Calculated properties

1. Zn11GaSn (C2/m): r²SCAN Re εr at 633 nm wavelength -47, optical dielectric constant (imaginary part, 633 nm) 26